Simulation summary

At the r2SCAN level, the interface between Zr3In and a-HfO2 (remark: a learned potential made the glass; this method failed a lab check: effective work function on HfO₂) shows an effective metal work function of 3.489 eV.
At the r2SCAN level, the interface between largely disordered Zr3Rh and a-HfSiO4 (remark: a learned potential made the glass; this method failed its lab check) shows an effective metal work function of 4.092 eV.